{"formula": "Th2Hg3Sn3", "sg": "Pmmm, #47", "xc": "r2SCAN meta-GGA", "unscreened plasma frequency [eV]": 5.02, "root-mean-square Fermi velocity [×10⁵ m/s]": 6.98, "resistivity–mean free path product (ρλ) [×10⁻¹⁶ Ω m²]": 14.8, "min. plasma freq. [eV]": 4.81, "ω_p,max [eV]": 5.27, "product of resistivity and electron mean free path along the most favourable axis [×10⁻¹⁶ Ω m²]": 13.7}